According to r2SCAN+rVV10, monolayer cadmium iodide stacked on monolayer platinum ditelluride has a binding energy of 11.6 meV/Å², a spacing of 3.82 Å and an interface dipole of -0.114 eV.
According to r2SCAN+rVV10, monolayer zirconium triselenide stacked on monolayer BiITe has a binding energy of 13.9 meV/Å², a spacing of 3.61 Å and an interface dipole of -0.00881 eV.
At the r2SCAN+rVV10 level, monolayer bismuth oxybromide stacked on monolayer bismuth telluride shows a binding energy of 11.8 meV/Å² and a spacing of 3.59 Å.
According to r2SCAN+rVV10, monolayer mercuric iodide stacked on monolayer tungsten diselenide has a binding energy of 11.4 meV/Å², a spacing of 3.61 Å and an interface dipole of 0.0385 eV.
At the r2SCAN+rVV10 level, SnO on MoTeS shows a binding energy of 14.5 meV/Å², a spacing of 3.55 Å and an interface dipole of -0.277 eV.
According to r2SCAN+rVV10, monolayer zirconium triselenide stacked on monolayer gallium(II) sulfide has a binding energy of 14.37 meV/Å², a spacing of 3.509 Å and an interface dipole of 0.015 eV.
At the r2SCAN+rVV10 level, monolayer CH stacked on monolayer PtSeS shows a binding energy of 14.2 meV/Å², a spacing of 2.68 Å and an interface dipole of -0.168 eV.
At the r2SCAN+rVV10 level, CH on Bi2Se3 (remark: unreliable, as it has next to no gap) shows a binding energy of 13.1 meV/Å², a spacing of 2.75 Å and an interface dipole of -0.313 eV.